Simulation summary

PBEsol+Gutzwiller predicts that TiIn [P4/mmm] has a ratio of the Gutzwiller effective mass to the band mass of 1.13, a T-linear electronic heat capacity coefficient per formula unit within the Gutzwiller approximation (GA) of 4.1 mJ/(mol K²) and a r.m.s. on-site magnetic moment per Cartesian component at the largest-moment site (Gutzwiller method) of 1.59 Bohr magnetons.